[r2SCAN+U] Sr3Ca3Mn5TiO18 (I-4): magnetic moment per formula unit = 3.0 μB
[DFT-r2SCAN] CsPuTaO6 (No. 74): magnetic moment per formula unit = 0.00 μB
[DFT-PBEsol] ZrV2Te4 (No. 12) (remark: not the ground state): magnetic moment per formula unit = 3.93 μB
[DFT-HSE06] RbCrF6 (No. 148): magnetic moment per formula unit = 1.00 μB
[r2SCAN+rVV10] Ag16Hg8FeSn7Se8S24 (No. 8) (remark: the magnetic order is undecided): magnetic moment per formula unit = 4.03 μB
[DFT-r2SCAN] V3GaC (No. 63): magnetic moment per formula unit = 0.00 μB
[HSE06+D3] HfTiS6 (No. 6): magnetic moment per formula unit = 0.00 μB
[DFT-r2SCAN] SrRhO3 (Pnma): magnetic moment per formula unit = 1.0 μB
[DFT-r2SCAN] AcNiGa3 (No. 107): magnetic moment per formula unit = 0.00 μB
[DFT-r2SCAN] NaLaBe4N4 (No. 124): magnetic moment per formula unit = 0.00 μB
[r2SCAN+U] Cr(BF4)F (C2/c): magnetic moment per formula unit = 4.00 μB
[DFT-r2SCAN] Zr4C3O (No. 65): magnetic moment per formula unit = 0.00 μB
[DFT-PBEsol] HfCo8 (No. 139): magnetic moment per formula unit = 10.85 μB
[DFT-r2SCAN] Sc9Zr10N20 (R-3m): magnetic moment per formula unit = 0.00 μB
[r2SCAN+rVV10] Cs2OsO4Br2 (No. 160): magnetic moment per formula unit = 0.00 μB
[DFT-r2SCAN] MnCoTiO4 (Cmcm) (remark: another spin order may be lower): magnetic moment per formula unit = 1.99 μB
[DFT-r2SCAN] K3TmU3O12 (No. 166) (remark: 4f moments left out): magnetic moment per formula unit = 0.00 μB
[DFT-HSE06] barium carbonate (BaCO3) (No. 160): magnetic moment per formula unit = 0.00 μB
[DFT-r2SCAN] Cu2BeSiSe4 (No. 121): magnetic moment per formula unit = 0.00 μB
[HSE06+D3] Bi2TeSI2 (Pmn21): magnetic moment per formula unit = 0.00 μB
[DFT-PBEsol] Li2TlMnBr6 (No. 2) (remark: another spin order may be lower): magnetic moment per formula unit = 4.0 μB
[DFT-r2SCAN] HgVF6 (No. 132) (remark: another spin order may be lower): magnetic moment per formula unit = 1.00 μB
[r2SCAN+rVV10] BaIrSiO6 (No. 149) (remark: another spin order may be lower): magnetic moment per formula unit = 2.89 μB
[DFT-r2SCAN] YTaRu4Ge2 (No. 123): magnetic moment per formula unit = 0.00 μB